First-principles data

DFT-r2SCAN run on zinc(II) oxide, interstitial molybdenum diffusion, triply positive, unpaired electrons: 3 (remark: In r2SCAN a form with the displaced host atom further from the guest, or the host further rearranged, lies up to 0.2 eV below the lowest compact form; this method missed its lab check) finished: diffusion barrier in the (0 0 1) plane = 0.97 eV
DFT-r2SCAN run on MgHf2Zn2 in P4/mbm finished: ε_1 at 633 nm = -3.9, absorptive part ε_2 of the complex permittivity for 633 nm light = 24
r²SCAN+rVV10 run on KAg2Br4 in C2/c finished: magnetization M = 0.00 μ_B/atom
DFT-HSE06 run on FrRbAg2Te2 in P-3m1 finished: computed bandgap = 1.30 eV